{"compound": "GaAlP₂", "space_group": "No. 115", "system": "at 3 GPa", "method": "PBEsol+D3(BJ)", "cell volume per atom [Å³ per atom]": 19}
{"compound": "MoPd₂Si₃", "space_group": "No. 26", "method": "DFT-PBEsol", "remark": "without LO-TO splitting", "highest optical phonon frequency at Γ [1/cm]": 420}
{"compound": "MgBi₂Te₄", "space_group": "No. 166", "method": "optB88-vdW", "electron band mass [m_e]": 0.12}
{"compound": "CaMg₅Bi₄", "space_group": "No. 164", "method": "r²SCAN with spin–orbit coupling", "remark": "The undoped crystal's own electrons and holes change the coefficient by 10 μV/K or more up to 10¹⁹ per cm³ at 300 K, up to 10²⁰ at 600 K and up to 10²⁰ at 900 K, and the second set's often at heavier doping and lower temperature too. Those values, of which some even have their sign reversed, hang on the gap, and on giving electrons and holes the same relaxation time. r2SCAN usually makes a gap too narrow. HSE06 gives these bands no gap", "intrinsic a-axis conductivity normalised by the relaxation time τ at 300 K [×10¹⁸ per Ω m s]": 0.84, "intrinsic a-axis conductivity normalised by the relaxation time τ at 600 K [×10¹⁸ per Ω m s]": 3.6, "intrinsic a-axis conductivity normalised by the relaxation time τ at 900 K [×10¹⁸ per Ω m s]": 7.6, "σ_c/τ (undoped, 300 K) [×10¹⁸ per Ω m s]": 1.6, "σ_c/τ (undoped, 600 K) [×10¹⁸ per Ω m s]": 3.8, "σ_c/τ (undoped, 900 K) [×10¹⁸ per Ω m s]": 5.7}
{"compound": "Sr₄LaFe₄CrO₁₅", "space_group": "No. 8", "method": "r²SCAN+U", "⟨V_Bader⟩(Sr) [Å^3]": 15.4, "⟨V_Bader⟩(La) [Å^3]": 17.2, "⟨V_Bader⟩(Fe) [Å^3]": 6.9, "⟨V_Bader⟩(Cr) [Å^3]": 6.4, "⟨V_Bader⟩(O) [Å^3]": 12.0}
{"compound": "Ba2Au3In4Sb", "space_group": "P-4m2", "method": "DFT-r2SCAN", "orbital-resolved DOS at E_F for Ba 5d (eV⁻¹ per Ba atom)": 0.49, "orbital-resolved DOS at E_F for Au 5d (eV⁻¹ per Au atom)": 0.077, "orbital-resolved DOS at E_F for In 5s (eV⁻¹ per In atom)": 0.042, "orbital-resolved DOS at E_F for In 5p (eV⁻¹ per In atom)": 0.43, "orbital-resolved DOS at E_F for Sb 5s (eV⁻¹ per Sb atom)": 0.024, "orbital-resolved DOS at E_F for Sb 5p (eV⁻¹ per Sb atom)": 0.35}
{"compound": "Ca₂In₃Bi₃", "space_group": "No. 47", "method": "r²SCAN+rVV10", "B_0 [GPa]": 44}
{"compound": "ZnC₂O₄·4H₂O", "space_group": "No. 152", "method": "r²SCAN+rVV10", "constant-volume specific heat capacity at 298 K [J/g·K]": 1.08}
{"compound": "CuTi₂As₃", "space_group": "No. 115", "method": "DFT-PBEsol", "cell volume per atom [Å³ per atom]": 16}
{"compound": "AgSn2As3", "space_group": "Cc", "system": "electrons", "method": "r²SCAN with spin–orbit coupling", "remark": "The undoped crystal's own electrons and holes change the coefficient by 10 μV/K or more up to 10¹⁹ per cm³ at 300 K, up to 10²⁰ at 600 K and up to 10²⁰ at 900 K, and the second set's often at heavier doping and lower temperature too. Those values, of which some even have their sign reversed, hang on the overlap, and on giving electrons and holes the same relaxation time. r2SCAN can close a real gap. HSE06 gives these bands a gap of 0.04 eV", "300 K Seebeck coefficient when doped to 1e+18 carriers per cubic centimeter [uV/K]": 10, "300 K Seebeck coefficient when doped to 1e+19 carriers per cubic centimeter [uV/K]": -36, "300 K Seebeck coefficient when doped to 1e+20 carriers per cubic centimeter [uV/K]": -72, "300 K Seebeck coefficient when doped to 1e+21 carriers per cubic centimeter [uV/K]": -25}
{"compound": "Td-WTe₂/1L-MoS₂ junction", "method": "r²SCAN+rVV10", "work per unit area to rigidly separate the interface [J/m²]": 0.273, "interlayer distance [angstrom]": 3.421, "contact work function [eV]": 4.549, "vacuum level with the sheet relative to that without it [eV]": 0.149}
{"compound": "Nb₅B₆", "space_group": "No. 65", "system": "at 300 K", "method": "DFT-r2SCAN", "size of cubic forces relative to harmonic forces in per cent for classical thermal motion": 11, "Γ_4ph as a percentage of Γ_total for heat-carrying phonons": 3, "percentage of κ_lat carried by phonon coherences": 0.00}
{"compound": "PuSi2", "space_group": "I41/amd", "method": "DFT-r2SCAN", "ρλ product along the least favorable axis [×10⁻¹⁶ Ω m²]": 54.4}
{"compound": "Nb₃Sb₂Te₅", "space_group": "No. 217", "system": "positive charge carriers (holes)", "method": "HSE06 with spin–orbit coupling", "300 K Seebeck coefficient when doped to 1e+18 carriers per cubic centimeter [uV/K]": 640, "300 K Seebeck coefficient when doped to 1e+19 carriers per cubic centimeter [uV/K]": 442, "300 K Seebeck coefficient when doped to 1e+20 carriers per cubic centimeter [uV/K]": 243, "300 K Seebeck coefficient when doped to 1e+21 carriers per cubic centimeter [uV/K]": 73}
{"compound": "Sc6CrGa2", "space_group": "P-62m", "method": "DFT-r2SCAN", "density of states at the Fermi level [per eV per atom]": 0.62}
{"compound": "MgZnSi₂As₄(101) surface", "space_group": "No. 82", "system": "top layer half a plane of As, then Zn and, on the other side, top layer half a plane of As, then Mg", "method": "DFT-r2SCAN", "mean surface energy γ [J/m²]": 0.81, "empty surface state depth below E_C [eV]": 0.33, "mean tensile surface stress τ (in-plane average) [N/m]": 1.9}